Computed values

Crystal & Space group & Functional & Result \\
\hline
TaNb3AsSb3 & Pmm2 & HSE06 & unit-cell volume (8 atoms) 159.7 Å³ \\
Ra4CoO5 & P4/nmm & r2SCAN & unit-cell volume (Z = 2) 408.4 Å³ \\
CaMgAg4Au & I-4m2 & r2SCAN & unit-cell volume 274.8 Å³; number of atoms in the cell 14 \\
Zr6AuAg & Pm-3 & MACE-MPA-0 (machine-learned potential) & unit-cell volume (Z = 1) 166.3 Å³; volume per atom 20.79 Å³ \\
Ti2V2Pt & I4/mmm & PBEsol & unit-cell volume (Z = 2) 144.3 Å³ \\
SrMg2Sb2O8 & R-3 & PBEsol & unit-cell volume (hexagonal axes, 39 atoms) 516.0 Å³ \\
NbIrCo & P6_3/mmc & r2SCAN & unit-cell volume (Z = 2) 82.88 Å³ \\
Ba2InO3Br & P4/nmm & r2SCAN & unit-cell volume 283.4 Å³; number of formula units Z 2 \\
Nb5Ru6Pt & Immm & r2SCAN & unit-cell volume (24 atoms) 374.2 Å³ \\
IrPS & P2_13 & r2SCAN & unit-cell volume (Z = 4) 182.1 Å³ \\
Mg8Cd23SnSe32 & P-42m & HSEsol & unit-cell volume 1770 Å³; number of formula units Z 1 \\
tetragonal LaOCl & P4/nmm & CHGNet 0.3.0+D3(BJ) (machine-learned potential) & unit-cell volume (Z = 2) 115.0 Å³ \\
Cu3MnO6 & P2_1/c & r2SCAN+U & unit-cell volume (20 atoms) 192.2 Å³; volume per atom 9.610 Å³ \\
ScNiB4 & Pbam & r2SCAN & unit-cell volume (24 atoms) 209.3 Å³ \\
LaZnSi & P6_3/mmc & r2SCAN & unit-cell volume (Z = 2) 135.2 Å³ \\
VNi3 & P6_3/mmc & HSE06 & unit-cell volume 86.28 Å³; number of formula units Z 2; volume per atom 10.79 Å³ \\
La4P3Se & Pm-3m & PET-OMAD-S (machine-learned potential) & unit-cell volume 216.3 Å³; number of atoms in the cell 8; volume per atom 27.04 Å³ \\
La3Ac3B2N7 & Cm & r2SCAN+rVV10 & unit-cell volume (Z = 2) 495.3 Å³ \\
Zn3Al2S6 & R3 & r2SCAN+rVV10 & unit-cell volume (hexagonal axes) 672.5 Å³; number of formula units Z 3; volume per atom 20.38 Å³ \\
LiAc2CoO6 & I4/mmm & r2SCAN+U & unit-cell volume 235.4 Å³; number of atoms in the cell 20 \\
RhSCl & Pmmn & r2SCAN+rVV10 & unit-cell volume (6 atoms) 118.0 Å³; volume per atom 19.66 Å³ \\
CoRh3Sb4S4 & R3 & PET-OMat-S (machine-learned potential) & unit-cell volume (hexagonal axes) 658.0 Å³; number of formula units Z 3 \\
CuSnBi & P6_3mc & optB88-vdW & unit-cell volume 154.8 Å³; number of atoms in the cell 6; volume per atom 25.80 Å³ \\
V2GaN & P6_3/mmc & r2SCAN & unit-cell volume (Z = 2) 93.28 Å³ \\